{"compound": "monoclinic TlCl₄", "space_group": "C2/m", "method": "HSE06", "calculated electronic band gap [eV]": 3.00}